Calculations on Rh substituting for P (site 1 of 5) in BeP2 (space group C2/c) (1 in 16) with r2SCAN+rVV10 yield an energy of substitution of 1.42 eV.
With HSE, we obtain for a silver-for-hafnium substitution (AgHf) in HfPtSi (hafnium platinum silicide) (space group Pnma) (1 in 8) an energy of substitution of 3.43 eV.
With r2SCAN-L, we obtain for a phosphorus-for-antimony substitution (PSb) in Ca4InSb (calcium indium antimonide) (space group P4/mmm) (1 in 4) an energy of substitution of 0.25 eV.
With GGA-PBEsol, we obtain for P substituting for Se in AgZn2GaSe4 (space group I-42m) (1 in 16) an energy of substitution of 1.45 eV.
With PBEsol+D3, we obtain for a germanium-for-arsenic substitution (GeAs) (site 4 of 4) in Ga7AlP4As4 (space group P3m1) (1 in 12) an energy of substitution of 1.13 eV.
With GGA-PBEsol, we obtain for a nitrogen-for-phosphorus substitution (NP) in Mg2Sn2PAs3 (space group C2) (1 in 4) an energy of substitution of 0.47 eV.
With PET-OMat-S (machine-learned potential), we obtain for a germanium-for-aluminum substitution (GeAl) in Ta2AlC MAX phase (space group P6_3/mmc) (1 in 8) an energy of substitution of 0.23 eV.
With WC, we obtain for Bi substituting for Te (6-fold site) in CsYZnTe3 (space group Cmcm) (1 in 18) (remark: doubtful: it includes the strain energy of another functional's geometry) an energy of substitution of 2.16 eV.